Within r2SCAN, Ca2Rh4Sb3As in P-4m2 is found to have an interband ε2 (0.5 eV) of 67, an interband ε2 (0.75 eV) of 47, an interband ε2 (1 eV) of 30, an interband ε2 (1.25 eV) of 27, an interband ε2 (1.5 eV) of 21 and an interband ε2 (2 eV) of 9.8. Zr2ZnAl in P4/mmm was studied in r2SCAN, where its volume equals 18.7 Å³/atom. Within r2SCAN, Mn<sub>3</sub>Rh<sub>4</sub>Sb in I4/mmm is found to have a sizes of spin moments (with spin-orbit coupling, Mn) of 3.97 μB, a sizes of spin moments (with spin-orbit coupling, Rh) of 0.54 μB and a net spin moment (with spin-orbit coupling) of 14.09 μB per formula unit. Within r2SCAN, La3MnInS7 in P63 (at 600 K) is found to have a frequency below which heat is carried (50%) of 32 cm-1 and a frequency below which heat is carried (90%) of 72 cm-1. ClGaTe in Pnnm was studied in r2SCAN+rVV10, where its bulk modulus equals 22 GPa. Pnma Sr2Sn(001) on Fm-3m LiCl(100) was studied in r2SCAN+rVV10 with HSE06 band edges, where its valence offset (film less substrate) equals 5.66 eV and its conduction offset (film less substrate) equals -1.71 eV. Within PBEsol, Ag<sub>2</sub>CaSi<sub>4</sub>SrZn<sub>2</sub> in C222 is found to have a formation energy of -0.36 eV/atom. Within MN12-SX, Br<sub>2</sub>Cl<sub>2</sub>I<sub>2</sub>Rb<sub>2</sub>Te in C2/m (-4.5% uniaxial strain along [010], other dimensions held) (remark: doubtful) is found to have an electron effective mass of 0.46 m_e. Within vdW-DF, Mg<sub>2</sub>O<sub>7</sub>Zn<sub>5</sub> in Imm2 (Imm2 order with 29% unlike pairs) is found to have an electron effective mass of 0.23 m_e. Mg<sub>6</sub>O<sub>8</sub>Ru in Fm-3m was studied in r2SCAN, where its energy above hull equals 38 meV/atom, its cohesive energy equals 5.20 eV/atom and its density equals 4.13 g/cm³. Within PBEsol, AgNiS2 in P63/mmc (+1.5% biaxial strain in the (0001) plane) is found to have a density of states within about 0.2 eV of the Fermi level of 0.629 states/eV per atom, an energy relative to the unstrained cell of 3.194 meV/atom and a mean in-plane stress, positive in tension of 2.080 GPa. Within r2SCAN, LaNbRu<sub>2</sub> in P4/mmm is found to have a resistivity times mean free path along worst axis of 11.0 ×10⁻¹⁶ Ω m².